Calculated properties

Compound	Symmetry	Case	Functional	Ideal shear strength on the (001) plane along the a axis [GPa]	Shear strain corresponding to the ideal shear strength [%]
Ni₂GaAl₃O₈	P4₁22	plane: (0 0 1), along: 1 0 0	r2SCAN	30.3	24